Computed values

Q: What does DFT (r2SCAN) give for a neutral oxygen vacancy (V_O) in Hf₂MgO₅ (space group #63) (Wyckoff site 8f, x = 0, y = 0.31, z = 0.07, O-rich chemical potential)?
A: The formation energy before relaxation is 6.93 eV and the ΔM_tot is 0.0 Bohr magnetons.

Task: estimate the DFT (r2SCAN) result for a neutral Ta vacancy in Cu3TaSe3S (space group R3m) (Ta-rich).
Answer: formation energy before relaxation 6.39 eV and ΔM_tot 1 Bohr magnetons

Q: What does DFT (r2SCAN) give for a neutral zirconium vacancy (V_Zr) in SnZrTe (space group #129) (Zr-rich chemical potentials)?
A: The formation energy before relaxation is 2.46 eV and the ΔM_tot is 0.0 Bohr magnetons.

Q: What does DFT (r2SCAN) give for a neutral oxygen vacancy (V_O) in Ta₃LaO₉ (space group #11) (Wyckoff position 2e at (0.08, 0.25, 0.99), O-rich limit)?
A: The formation energy before relaxation is 7.02 eV.

Task: estimate the DFT (r2SCAN) result for a neutral aluminum vacancy (V_Al) in Heusler AlPd₂Sc (Al-rich chemical potentials).
Answer: formation energy before relaxation 2.75 eV

Task: estimate the DFT (r2SCAN) result for a neutral platinum vacancy (V_Pt) in L12 Pt₃Fe (Pt-rich chemical potentials).
Answer: formation energy before relaxation 1.76 eV

Task: estimate the r2SCAN+rVV10 result for a neutral barium vacancy (V_Ba) in Bi₂ZnBa (space group #139) (Ba-rich chemical potentials).
Answer: formation energy before relaxation 4.02 eV

Task: estimate the DFT (r2SCAN) result for a neutral Ag vacancy in Ag3PO4 (space group P-43n) (Ag-rich).
Answer: formation energy before relaxation 0.90 eV